| Compound | Symmetry | Case | Method | Remark | Result | measured |
|---|---|---|---|---|---|---|
| Sr2VO4 | P21/c | at 300 K | r²SCAN+U | - | C_V/V 2.24 MJ/(m³ K) | - |
| MgNiRhO₄ | Imma | - | HSE06 | - | computed minimum direct band gap 0.09 eV | - |
| Mg₅Zn₃ | Cmmm | - | r²SCAN | - | NN Mg–Zn separation 2.75 Å; distance between nearest magnesium atoms 2.92 Å | - |
| CaMn₂Bi₂ | P3̄m1 | - | r²SCAN+rVV10 | - | m_h* (ab plane) 0.29 m₀; effective mass of holes in the c direction 1.1 m₀ | - |
| LaSbO4 | P21/c | interstitial O | r²SCAN with HSE06 band edges | - | charge-state transition level (+1/+2) referenced to the VBM 0.73 eV; charge-state transition level (+1/+2) under the CBM 4.23 eV; charge-state transition level (0/+1) referenced to the VBM 1.19 eV; charge-state transition level (0/+1) under the CBM 3.77 eV; charge-state transition level (-2/0) referenced to the VBM 2.78 eV; charge-state transition level (-2/0) under the CBM 2.18 eV | - |
| BaSe₃(001) [P4̄2₁m]/In₂S₃(001) [I4₁/amd] heterojunction | - | - | r²SCAN+rVV10 with HSE06 band edges | - | valence band offset of BaSe₃ with respect to In₂S₃ -0.01 eV; conduction band offset of BaSe₃ with respect to In₂S₃ -0.09 eV | - |
| Hf5Fe2Cu | P3m1 | - | r²SCAN | - | energy relative to the most stable decomposition products 53 meV/atom | - |
| TiSi₂(010) [Cmcm]/BeS(110) [F4̄3m] | - | - | r²SCAN+rVV10 | this method failed a lab check: work of separation | interface separation energy 1.07 J/m2 | - |
| Sc₄MgRh₅ | P4/mmm | - | r²SCAN | - | reflectance at 450 nm 33 %; reflectance at 550 nm 49 %; reflectance at 633 nm 59 %; reflectance at 650 nm 61 % | - |
| CoSeO₃·H₂O | P2₁/c | - | r²SCAN+U+rVV10 | - | mean atoms-in-molecules (AIM) basin volume for Co 9.3 Å^3; mean atoms-in-molecules (AIM) basin volume for H 1.7 Å^3; mean atoms-in-molecules (AIM) basin volume for Se 15.8 Å^3; mean atoms-in-molecules (AIM) basin volume for O 14.2 Å^3 | - |
| TaNb₁₄Ga | P4/mmm | - | r²SCAN | - | computed band gap 0.0 eV | - |
| LiTa₃O₈ | C2/c | substitutional N on the O site (N_O), Wyckoff site 8f, x = 0.12, y = 0.32, z = 0.08 | r²SCAN with HSE06 band edges | - | charge-state transition level (+2/+3) referenced to the VBM 1.42 eV; charge-state transition level (+2/+3) under the CBM 3.52 eV | - |
| In₄SnS₈ | R3m | - | r²SCAN | - | vibrational frequency with the highest IR intensity 208 1/cm; integrated molar absorption coefficient of the strongest IR band 2306 km/mol; total integrated IR intensity 5209 km/mol; highest longitudinal-optic (LO) polar mode frequency 353 1/cm | - |
| melt-quenched amorphous TaSiTeOx (Ta:Si:Te = 54:10:36) | - | - | r²SCAN+rVV10 | a learned potential made the glass; this method failed its lab check; its conductivities tend to be low | Allen-Feldman thermal conductivity at 300 K 0.580 W/(m·K); thermal diffusivity D at T = 300 K 0.278 mm²/s | - |
| ScAsO₃ | R3m | neutral O vacancy (V_O) | r²SCAN | - | total magnetic moment change ΔM upon vacancy formation 0.00 μB | - |
| InBF₄ | Pnma | - | r²SCAN | - | absolute value of the nuclear quadrupole coupling constant of boron 0.180 MHz; highest zero-field quadrupole resonance frequency of the B nuclei 0.093 MHz | - |
| BiCuOSe | P4/nmm | - | HSE06 | - | computed band gap 1.1 eV | band gap = 0.8 eV (ZrCuSiAs type) |
| Se₃S₂ | Cc | - | r²SCAN+rVV10 | - | conduction-band density-of-states effective mass 2.1 m₀; effective conduction band density of states (300 K) 7.4e+19 per cm³; energy difference between the first and second conduction bands 0.35 eV; m_h* 1.8 m₀; density-of-states mass m_d* for holes 4.7 m₀; effective density of states in the valence band at 300 K 2.6e+20 per cm³ | - |
| FeRh₂In | Fm3̄m | - | LDA | - | electronic DOS in a window of about ±0.4 eV centered on the Fermi energy 1.071 states/eV per atom; spin polarization near the Fermi level -76.44 %; largest single-site spin moment (m_max) 3.081 μB; magnetocrystalline anisotropy energy (positive for an easy axis) 0.000 meV/atom; MAE density (easy axis if positive) 0.000 MJ/m³; orbital contribution to the magnetic moment of the most magnetic element 0.130 μB | - |
| AsCl₃ | R3̄ | at p = 3 GPa | G0W0+BSE | - | E_b (lowest direct exciton) 0.808 eV; optical gap (lowest bright exciton) 4.541 eV; RI at 589 nm (incl. excitons) 2.109 | - |
| Sn3TeSeS | P21/m | - | HSE06+SOC | - | Seebeck coefficient along the most conductive principal axis at 300 K without doping 206 μV K⁻¹; Seebeck coefficient along the most conductive principal axis at 600 K without doping 27 μV K⁻¹; Seebeck coefficient α without doping (second most conductive axis, T = 300 K) -195 μV K⁻¹; Seebeck coefficient α without doping (second most conductive axis, T = 600 K) -210 μV K⁻¹; Seebeck coefficient α without doping (second most conductive axis, T = 900 K) -197 μV K⁻¹ | - |
| Ba₂CaCr₂O₆ | I4/mmm | - | r²SCAN+U | - | convex hull distance ΔE_hull 39 meV/atom; crystal density 5.50 g cm⁻³ | - |
| Cd₂HgZn₃S₆ | P3m1 | biaxial ε_∥ = -2%, (101̄0) plane | r²SCAN | - | lowest zone-center optical phonon frequency (negative if imaginary) 20.23 1/cm | - |
| 4H-ZnS | P6₃mc | -0.8% uniaxial strain parallel to [0001] | PBEsol | - | lowest zone-center optical phonon frequency (negative if imaginary) 56.41 1/cm; average lattice thermal conductivity at 300 K 34.51 W/(m·K); in-plane (⊥ c) lattice thermal conductivity at 300 K 35.25 W/(m·K); lattice thermal conductivity in the c direction at 300 K 33.02 W/(m·K); isotopically pure lattice thermal conductivity κ_pure at 300 K, averaged over x, y and z 39.05 W/(m·K) | unstrained ZnS (phase not stated): thermal conductivity = 0.26 W/(cm K) (300 K), thermal conductivity = 27 W/(m K) (grade ZnS(m)); unstrained ZnS (wurtzite, P63mc): thermal conductivity = 27 W/(m K) (in the basal plane) |
| KNbO3 | Amm2 | +0.8% biaxial strain in the (010) plane | optB88-vdW | - | energy relative to the unstrained structure 1.624 meV/atom; ⟨σ_∥⟩ (tension positive) 2.429 GPa | - |
| Li₄Fe₃CoAs₄ | Pban | - | r²SCAN+DMFT at 600 K with a fixed double counting, paramagnetic | - | charge gap of the paramagnetic DMFT solution 0.0 eV; highest DMFT-calculated instantaneous local moment along the quantization axis 2.05 μB; DMFT long-time local moment along one axis in the paramagnetic state, maximum over sites 0.90 μB | - |
| C11H8IN3O | P-1 | - | r²SCAN+rVV10 | - | bulk modulus B 14 GPa | - |
| Na₂Se(111) [Fm3̄m]/ZnPtF₆(011̄2) [R3̄] heterojunction | - | - | r²SCAN+rVV10 with HSE06 band edges | - | valence band offset of Na₂Se with respect to ZnPtF₆ 3.26 eV; conduction band offset of Na₂Se with respect to ZnPtF₆ 1.94 eV | - |
| BaCu₃O₄ | Cmmm | temp. 300 K | r²SCAN | - | ω at 50% κ_ph accumulation 68 1/cm; ω at 90% κ_ph accumulation 247 1/cm | - |
| Hf₂AlSn₃ | Amm2 | - | r²SCAN | - | formation energy from the elements -0.3 eV/atom | - |
| GeSb₂Se₄ | R3̄m | (101̄10) facet, Se termination above Sb | r²SCAN+rVV10 | - | outward shift δz of outer Se atoms with respect to mid-slab -0.09 Å | - |
| Zn₅SeTe₄ | I4̄m2 | - | vdW-DF2 | - | formation energy from the elements -0.5 eV/atom | - |